| Crystal | Space group | Theory | Remark | Result |
|---|---|---|---|---|
| TiTaCN | P63mc | r²SCAN | - | net magnetic moment 0.00 μB per formula unit |
| hexagonal gold monocyanide | P6mm, No. 183 | rev-vdW-DF2 | - | magnetic moment 0.00 μB per formula unit |
| cubic lithium rhenate(VII) | F-43m, No. 216 | r²SCAN | - | magnetic moment 0.00 μB per formula unit |
| Fe6Co5Pd | Pmmm | PBEsol | another spin order may be lower | net magnetic moment 25.73 μB per formula unit |
| cubic Al₄CoZnO₈ | F-43m, No. 216 | r2SCAN+U | - | net magnetic moment per formula unit 0.00 μB |
| rhombohedral Hf₄KS₈ | R-3m, No. 166 | r2SCAN+rVV10 | - | net moment 0.00 μB/formula unit |
| cubic Ni₈N | Fm-3m, No. 225 | PBEsol | - | magnetic moment 2.31 μB/formula unit |
| Ba2Au3Zn | P6/mmm | r²SCAN | - | total magnetic moment per formula unit 0.00 μB |
| CdPt3S4 | Pmmm | r²SCAN | - | magnetic moment per formula unit 0.00 μB |
| trigonal AlGaN₂ | P3m1, No. 156 | r2SCAN+rVV10 | - | total magnetic moment 0.00 μB/formula unit |
| orthorhombic barium molybdate(VI) | Pnma, No. 62 | r2SCAN+U | - | net moment per formula unit 0.00 μB |
| monoclinic Sn₁₇CoSe₃₅Br | Cm, No. 8 | r2SCAN+rVV10 | - | total magnetic moment 0.00 μB per formula unit |
| tetragonal Mn₂Rb₃Br₇ | I4/mmm, No. 139 | r2SCAN+U+rVV10 | - | magnetic moment 0.00 μB per formula unit |
| trigonal AlLi₈N | P3m1, No. 156 | r²SCAN | - | total magnetic moment 0.00 μB/formula unit |
| orthorhombic Al₃Fe₃Mn₂ | Immm, No. 71 | r²SCAN | - | net magnetic moment per formula unit 0.00 μB |
| L12 Pd₃Fe | - | LDA | - | magnetic moment per formula unit 4.24 μB |
| trigonal Co₂Sr₂Rb₂O₇ | P-31m, No. 162 | r2SCAN+U | - | magnetic moment 0.00 μB/formula unit |
| C15 Al₂Sc | - | r²SCAN | - | net moment 0.00 μB per formula unit |
| monoclinic Cd₂Au₆Mn | C2/m, No. 12 | SOGGA | not the ground state | total spin moment 4.15 μB per formula unit |
| Ni5Te4 | Pmm2 | r²SCAN | - | total spin moment per formula unit 0.00 μB |
| half-Heusler RhTiSb | - | r²SCAN | - | magnetic moment 0.00 μB per formula unit |
| orthorhombic Mo₂VN₃ | Pmn2₁, No. 31 | PBE | - | net magnetic moment per formula unit 0.00 μB |
| rhombohedral tantalum(IV) telluride | R3m, No. 160 | r2SCAN+D4 | - | magnetic moment 0.00 μB per formula unit |
| Mg2Al2Te2Se3 | P-3m1 | rev-vdW-DF2 | - | total magnetic moment per formula unit 0.00 μB |